First-principles data

formula  space group  theory  remark  net magnetisation [μB per formula unit]
La6PtI10  P-1  r²SCAN+rVV10  -  0.00
Ba2SrMnReO8  R3m  HSE06  another spin order may be lower  4.00
NaLiBa2Sb2  Pmmn  PBE  -  0.00
RbClO4  P63mc  r²SCAN+rVV10  -  0.00